r2SCAN+rVV10 shifted to the HSE06 gap run on KNaPt(CN)4·3H2O (space group Cc, no. 9) finished: onset of direct absorption at 10 per μm = 1.88 eV, efficiency of an ideal solar cell 0.5 μm thick by direct absorption = 23.8 %
r2SCAN+rVV10 shifted to the HSE06 gap run on CoSCl (space group Pmmn, no. 59) finished: onset of direct absorption at 10 per μm = 1.31 eV, efficiency of an ideal solar cell 0.5 μm thick by direct absorption = 29.0 %
r2SCAN shifted to the HSE06 gap run on Rb2MgSnF6 (space group Fm-3m, no. 225) finished: onset of direct absorption at 10 per μm = 5.63 eV, direct absorption at 589 nm = 0.00 per μm, efficiency of an ideal solar cell 0.5 μm thick by direct absorption = 0.0 %
r2SCAN+U shifted to the HSE06 gap run on nickel(II) orthosilicate spinel finished: onset of direct absorption at 10 per μm = 5.56 eV, direct absorption at 589 nm = 0.00 per μm, efficiency of an ideal solar cell 0.5 μm thick by direct absorption = 0.0 %
r2SCAN shifted to the HSE06 gap run on CeTh3O8 (space group Pm-3m, no. 221) finished: onset of direct absorption at 10 per μm = 3.73 eV, direct absorption at 589 nm = 0.00 per μm, efficiency of an ideal solar cell 0.5 μm thick by direct absorption = 0.9 %
r2SCAN+rVV10 shifted to the HSE06 gap run on Na2MnPa2Se6 (space group C2/m, no. 12) finished: onset of direct absorption at 10 per μm = 3.50 eV
r2SCAN shifted to the HSE06 gap run on Na4MnNp3N8 (space group P-1, no. 2) finished: onset of direct absorption at 10 per μm = 1.56 eV, efficiency of an ideal solar cell 0.5 μm thick by direct absorption = 31.3 %
r2SCAN+rVV10 shifted to the HSE06 gap run on PtP4F12 (space group I-43m, no. 217) finished: onset of direct absorption at 10 per μm = 6.42 eV, direct absorption at 589 nm = 0.00 per μm, efficiency of an ideal solar cell 0.5 μm thick by direct absorption = 0.0 %
r2SCAN shifted to the HSE06 gap run on RbSm3F10 (space group Fm-3m, no. 225) finished: onset of direct absorption at 10 per μm = 9.51 eV, direct absorption at 589 nm = 0.00 per μm, efficiency of an ideal solar cell 0.5 μm thick by direct absorption = 0.0 %
r2SCAN shifted to the HSE06 gap run on lithium hexafluorotantalate (space group Fm-3m, no. 225) finished: onset of direct absorption at 10 per μm = 9.02 eV, direct absorption at 589 nm = 0.00 per μm, efficiency of an ideal solar cell 0.5 μm thick by direct absorption = 0.0 %
r2SCAN shifted to the HSE06 gap run on Ba4NpZr3O12 (space group Im-3m, no. 229) finished: onset of direct absorption at 10 per μm = 6.30 eV, direct absorption at 589 nm = 0.00 per μm, efficiency of an ideal solar cell 0.5 μm thick by direct absorption = 2.5 %
r2SCAN shifted to the HSE06 gap run on Bi3ReO8 (space group I213, no. 199) finished: onset of direct absorption at 10 per μm = 4.13 eV, direct absorption at 589 nm = 0.00 per μm, efficiency of an ideal solar cell 0.5 μm thick by direct absorption = 0.1 %
r2SCAN shifted to the HSE06 gap run on double perovskite Ba2LuNbO6 finished: onset of direct absorption at 10 per μm = 4.74 eV, direct absorption at 589 nm = 0.00 per μm, efficiency of an ideal solar cell 0.5 μm thick by direct absorption = 0.0 %
r2SCAN shifted to the HSE06 gap run on fluorite cadmium(II) fluoride finished: onset of direct absorption at 10 per μm = 6.46 eV, direct absorption at 589 nm = 0.00 per μm, efficiency of an ideal solar cell 0.5 μm thick by direct absorption = 0.0 %
r2SCAN shifted to the HSE06 gap run on Na3Ir2O6 (space group R-3) finished: onset of direct absorption at 10 per μm = 1.08 eV, efficiency of an ideal solar cell 0.5 μm thick by direct absorption = 26.2 %
r2SCAN shifted to the HSE06 gap run on BaSr3F8 (space group Pm-3m) finished: onset of direct absorption at 10 per μm = 9.59 eV, direct absorption at 589 nm = 0.00 per μm, efficiency of an ideal solar cell 0.5 μm thick by direct absorption = 0.0 %